Calculated properties

Calculations on Pd3Zn2Al [P-3m1, no. 164] with r2SCAN yield a Re εr at 633 nm wavelength of -8.4 and an imaginary relative permittivity (2nk) at 633 nm of 4.3.